First-principles data

Nb2Ta3C5 [Immm] was studied in PET-OMat-S (machine-learned potential), where its volume of the unit cell equals 226.2 Å³, its number of formula units Z equals 2 and its volume per atom equals 11.31 Å³. ScKAsF [P4/mmm] was studied in r2SCAN+rVV10, where its cell volume V equals 86.12 Å³, its number of formula units Z equals 1 and its volume per atom equals 21.53 Å³. Within GGA-PBE, Rb4Br3F [Pm-3m] is found to have a cell volume V (Z = 1) of 317.7 Å³. Bi2BaO4 [R-3m] was studied in r2SCAN+rVV10, where its unit cell volume (hexagonal axes, Z = 3) equals 424.8 Å³.